Simulation summary

- L12 FePt₃ [No. 221]: LAK spin moment at the Fe site 3.66 Bohr magnetons, spin moment at the Pt site 0.60 Bohr magnetons [measured: ordered moment 3.3 μB (Cu3Au type, for Fe, 0 K, saturation moment)]